According to r2SCAN, NaPd3Si2 (Imm2, No. 44) has a ħω_p (intraband, unscreened) of 3.12 eV, a lowest of the three principal unscreened plasma energies of 2.95 eV, a lowest plasmon energy of 16.44 eV, a −ε′/ε″ (633 nm) of 0.26, a solar absorptance at zero transmittance of 47 % and a VLT (10 nm film) of 33 %.
At the r2SCAN level, Ca4Au3In (Pmmm, No. 47) shows a ħω_p (intraband, unscreened) of 4.86 eV, a lowest of the three principal unscreened plasma energies of 4.26 eV, a lowest plasmon energy of 2.32 eV, a spectral width of the transmission window above the plasmon of 0.00 eV, a −ε′/ε″ (633 nm) of 1.9 and a solar absorptance at zero transmittance of 28 %.
According to r2SCAN, Mg2Ag4In3 (R-3m, No. 166) has a ħω_p (intraband, unscreened) of 6.38 eV, a lowest of the three principal unscreened plasma energies of 6.28 eV, a lowest plasmon energy of 9.93 eV, a −ε′/ε″ (633 nm) of 0.45, a solar absorptance at zero transmittance of 30 % and a VLT (10 nm film) of 17 %.
According to r2SCAN, Ti4CuGaN2 (P-6m2, No. 187) has a ħω_p (intraband, unscreened) of 3.21 eV, a lowest of the three principal unscreened plasma energies of 2.48 eV, a lowest plasmon energy of 15.71 eV, a solar absorptance at zero transmittance of 44 %, a VLT (10 nm film) of 24 % and a hyperbolic bandwidth of 0.00 eV.
According to r2SCAN, YNiGa (P-62m) has a ħω_p (intraband, unscreened) of 4.09 eV, a lowest of the three principal unscreened plasma energies of 3.43 eV, a lowest plasmon energy of 14.31 eV, a solar absorptance at zero transmittance of 42 %, a VLT (10 nm film) of 21 % and a hyperbolic bandwidth of 0.00 eV.
According to r2SCAN, YSc2Zn2 (Cmcm) has a ħω_p (intraband, unscreened) of 2.92 eV, a lowest of the three principal unscreened plasma energies of 2.18 eV, a lowest plasmon energy of 13.03 eV, a solar absorptance at zero transmittance of 46 %, a VLT (10 nm film) of 28 % and a hyperbolic bandwidth of 0.00 eV.
According to r2SCAN, Ba3PdAg (Cmcm, No. 63) has a ħω_p (intraband, unscreened) of 2.30 eV, a lowest of the three principal unscreened plasma energies of 1.84 eV, a lowest plasmon energy of 7.92 eV, a −ε′/ε″ (633 nm) of 0.32, a solar absorptance at zero transmittance of 48 % and a VLT (10 nm film) of 48 %.
At the r2SCAN level, YCo2Sb2 (I4/mmm, No. 139) shows a ħω_p (intraband, unscreened) of 4.01 eV, a lowest of the three principal unscreened plasma energies of 3.63 eV, a lowest plasmon energy of 16.04 eV, a solar absorptance at zero transmittance of 50 %, a VLT (10 nm film) of 30 % and a hyperbolic bandwidth of 0.00 eV.
According to r2SCAN, Mg3PtAg2 (P4/mmm, No. 123) has a ħω_p (intraband, unscreened) of 7.54 eV, a lowest of the three principal unscreened plasma energies of 6.81 eV, a lowest plasmon energy of 7.70 eV, a −ε′/ε″ (633 nm) of 1.5, a solar absorptance at zero transmittance of 18 % and a VLT (10 nm film) of 31 %.
According to r2SCAN, RhZn3 (Pm-3m) has a ħω_p (intraband, unscreened) of 6.67 eV, a lowest plasmon energy of 14.81 eV, a −ε′/ε″ (633 nm) of 0.96, a solar absorptance at zero transmittance of 35 %, a VLT (10 nm film) of 55 % and an absorptive part ε2 of the interband dielectric function averaged from 800 to 2500 nm of 20.
According to r2SCAN, VBeH (Cmcm, No. 63) has a ħω_p (intraband, unscreened) of 2.46 eV, a lowest of the three principal unscreened plasma energies of 2.08 eV, a lowest plasmon energy of 21.56 eV, a −ε′/ε″ (633 nm) of 0.13, a solar absorptance at zero transmittance of 42 % and a VLT (10 nm film) of 23 %.
At the r2SCAN level, YIr2In7 (I4/mmm, No. 139) shows a ħω_p (intraband, unscreened) of 5.02 eV, a lowest of the three principal unscreened plasma energies of 4.59 eV, a lowest plasmon energy of 12.86 eV, a −ε′/ε″ (633 nm) of 0.07, a solar absorptance at zero transmittance of 39 % and a VLT (10 nm film) of 25 %.
According to r2SCAN, La2Pd3Ga4Sn (P-4m2, No. 115) has a ħω_p (intraband, unscreened) of 4.12 eV, a lowest of the three principal unscreened plasma energies of 2.56 eV, a lowest plasmon energy of 12.81 eV, a −ε′/ε″ (633 nm) of 0.16, a solar absorptance at zero transmittance of 41 % and a VLT (10 nm film) of 26 %.
According to r2SCAN, Sc2RuPt3Si4 (P-4m2, No. 115) has a ħω_p (intraband, unscreened) of 3.87 eV, a lowest of the three principal unscreened plasma energies of 2.54 eV, a lowest plasmon energy of 19.81 eV, a solar absorptance at zero transmittance of 46 %, a VLT (10 nm film) of 24 % and a hyperbolic bandwidth of 0.00 eV.
At the r2SCAN level, LaPdGe2 (Immm, No. 71) shows a ħω_p (intraband, unscreened) of 3.44 eV, a lowest of the three principal unscreened plasma energies of 2.48 eV, a lowest plasmon energy of 14.82 eV, a solar absorptance at zero transmittance of 46 %, a VLT (10 nm film) of 27 % and a hyperbolic bandwidth of 0.00 eV.
At the r2SCAN level, Ta2NbAu (P4/mmm, No. 123) shows a ħω_p (intraband, unscreened) of 5.01 eV, a lowest of the three principal unscreened plasma energies of 4.89 eV, a lowest plasmon energy of 14.60 eV, a −ε′/ε″ (633 nm) of 0.21, a solar absorptance at zero transmittance of 38 % and a VLT (10 nm film) of 23 %.
According to r2SCAN, Ta2CrAl3 (R-3m, No. 166) has a ħω_p (intraband, unscreened) of 2.56 eV, a lowest plasmon energy of 19.04 eV, a solar absorptance at zero transmittance of 45 %, a VLT (10 nm film) of 19 % and an absorptive part ε2 of the interband dielectric function averaged from 800 to 2500 nm of 35.
According to r2SCAN, Zr4ZnSnC2 (P-6m2, No. 187) has a ħω_p (intraband, unscreened) of 3.53 eV, a lowest of the three principal unscreened plasma energies of 1.48 eV, a lowest plasmon energy of 16.19 eV, a −ε′/ε″ (633 nm) of 0.06, a solar absorptance at zero transmittance of 46 % and a VLT (10 nm film) of 31 %.
According to r2SCAN, CaAu2Zn6 (P4/mmm) has a ħω_p (intraband, unscreened) of 7.18 eV, a lowest of the three principal unscreened plasma energies of 6.09 eV, a lowest plasmon energy of 11.56 eV, a −ε′/ε″ (633 nm) of 1.2, a solar absorptance at zero transmittance of 21 % and a VLT (10 nm film) of 24 %.
According to r2SCAN, ZnIn2Sn (P4/mmm) has a ħω_p (intraband, unscreened) of 10.06 eV, a lowest plasmon energy of 11.73 eV, a −ε′/ε″ (633 nm) of 1.7, a solar absorptance at zero transmittance of 11 %, a VLT (10 nm film) of 11 % and a hyperbolic bandwidth of 0.00 eV.
According to r2SCAN, ordered Sc5Ge1.5Si1.5 (P-62m, No. 189) has a ħω_p (intraband, unscreened) of 1.74 eV, a lowest of the three principal unscreened plasma energies of 1.59 eV, a lowest plasmon energy of 15.53 eV, a solar absorptance at zero transmittance of 50 %, a VLT (10 nm film) of 24 % and a hyperbolic bandwidth of 0.00 eV.
According to r2SCAN, Ca2LaAg6 (P6/mmm, No. 191) has a ħω_p (intraband, unscreened) of 4.28 eV, a lowest of the three principal unscreened plasma energies of 4.03 eV, a lowest plasmon energy of 9.35 eV, a −ε′/ε″ (633 nm) of 1.2, a solar absorptance at zero transmittance of 31 % and a VLT (10 nm film) of 43 %.
At the r2SCAN level, La2CeYN4 (P2/m, No. 10) shows a ħω_p (intraband, unscreened) of 3.01 eV, a lowest of the three principal unscreened plasma energies of 2.64 eV, a lowest plasmon energy of 1.53 eV, a spectral width of the transmission window above the plasmon of 0.00 eV, a solar absorptance at zero transmittance of 67 % and a VLT (10 nm film) of 61 %.
At the r2SCAN level, Ce2OsN3 (Immm, No. 71) shows a ħω_p (intraband, unscreened) of 3.44 eV, a lowest of the three principal unscreened plasma energies of 0.75 eV, a lowest plasmon energy of 13.95 eV, a −ε′/ε″ (633 nm) of 0.54, a solar absorptance at zero transmittance of 48 % and a VLT (10 nm film) of 43 %.